hexagonal Pd2Si3 in P6_3/mmc was studied in PET-OMat-S (machine-learned potential), where its unit cell volume equals 161.2 Å³ and its number of atoms in the cell equals 10. Within PET-OMat-S+D3(BJ) (machine-learned potential), anatase TiO2 in I41/amd is found to have a unit cell volume of 137.9 Å³ and a number of formula units Z of 4. Within vdW-DF-cx, monoclinic Na5InO4 in C2/m is found to have a unit cell volume of 316.5 Å³ and a number of formula units Z of 2. Within HISS+SOC, cubic MgGa3 in Pm-3m is found to have a unit cell volume of 71.63 Å³ and a number of formula units Z of 1.